Calculated properties

crystal	symmetry	system	method	remark	result
Mg$_2$Pt$_9$Ge	P4/mmm, #123	-	r²SCAN	metallic, and in good metals electrons carry most of the heat	Pugh's ratio B/G 2.74; longitudinal wave speed c$_L$ 4.31 km s⁻¹; transverse acoustic velocity 2.13 km s⁻¹; average sound velocity 2.40 km s⁻¹; T$_D$ 288 K; amorphous limit of the lattice thermal conductivity 0.78 W m⁻¹ K⁻¹
orthorhombic Ca$_3$AsN(100) covered by cubic LaPb$_3$(110)	-	-	r2SCAN+rVV10	this method failed a lab check: work of separation	work of interfacial separation 1.36 J m⁻²
SrCuSbOSe$_2$	P2$_1$/m, #11	-	r²SCAN	-	C$_{11}$ 96.1 GPa; C$_{12}$ 33.3 GPa; C$_{13}$ 33.3 GPa; C$_{22}$ 107 GPa; C$_{23}$ 33.5 GPa; C$_{33}$ 73.7 GPa
ThRu2SiC	Cmcm	-	r²SCAN	-	interband ε$_2$ averaged over 800–2500 nm 32
TiPd2In	P63/mmc	(10-10) surface, 11.4 Å film	DFT-LDA	-	electron work function 4.66 eV
Li$_2$CuPa$_2$S$_6$	C2/m, #12	-	r²SCAN	-	m$_h$* (7° from a*) 39 m_0
P63/mmc Zr(0001) on P63mc MoN(11-20)	-	-	r2SCAN+rVV10	-	work of interfacial separation 4.60 J m⁻²; closest atomic contact across the interface 2.09 angstrom; contact potential difference Φ(film) − Φ(substrate) 0.224 eV
K$_2$Te$_5$	C2/m, #12	-	r²SCAN	-	formation energy from the elements -0.63 eV/atom
TiNbVSn	F-43m, #216	-	r²SCAN	-	N_3d(E$_F$) of Ti in states/(eV·Ti atom) 0.20; N_4d(E$_F$) of Nb in states/(eV·Nb atom) 0.033; N_3d(E$_F$) of V in states/(eV·V atom) 0.037; N_5s(E$_F$) of Sn in states/(eV·Sn atom) 0.003; N_5p(E$_F$) of Sn in states/(eV·Sn atom) 0.011
FeAlF5	Immm	(010) surface, ending in F over FeAlF3	r2SCAN+U	-	site-projected magnetic moment of the outermost Fe atoms 3.38 Bohr magnetons
Ag$_3$NbS$_4$	P-43m, #215	point defect Ni$_{\mathrm{Nb}}$	DD-RSH-CAM	-	(0/-1) charge transition level above the VBM 0.81 eV; (0/-1) charge transition level below the CBM 2.58 eV; (-1/-2) charge transition level above the VBM 2.27 eV; (-1/-2) charge transition level below the CBM 1.13 eV; (-2/-3) charge transition level above the VBM 2.63 eV; (-2/-3) charge transition level below the CBM 0.76 eV
Immm V3B4(001) on P-3m1 MgBe2N2(0001)	-	-	r2SCAN+rVV10	this method failed a lab check: work of separation	work of interfacial separation 1.86 J m⁻²
Cr$_3$NiP$_4$	Cc, #9	-	PET-OMat-S (machine-learned potential)	-	Hill-averaged shear modulus G$_H$ 100.7 GPa; aggregate Young's modulus Y (VRH) 245.7 GPa; ω$_{max}$(Γ) of the simulation cell 428.4 cm^-1; total energy with respect to the Pm-ordered phase 25.28 meV per atom; Poisson's ratio ν$_H$ in the Hill approximation 0.220; polycrystalline longitudinal sound velocity 7.020 km s⁻¹
Cm$_3$Os$_2$O$_{10}$	P-1, #2	-	r²SCAN	-	distance between the nearest osmium and oxygen atoms 1.88 angstrom; shortest Cm–O bond length 2.33 angstrom
MgIn$_3$	Pm-3m, #221	-	GGA-PBEsol	-	DOS within ~0.4 eV of E$_F$ 0.400 states/eV per atom; Hill-averaged shear modulus G$_H$ 7.81 GPa; aggregate Young's modulus Y (VRH) 22.15 GPa; stiffness matrix element C11 58.36 GPa; stiffness matrix element C12 38.48 GPa; stiffness matrix element C44 6.64 GPa
LuAlO$_3$ (LuAP)	P6$_3$/mmc, #194	-	HSE	-	theoretical minimum direct band gap 5.68 eV; theoretical SOC-corrected band gap 5.23 eV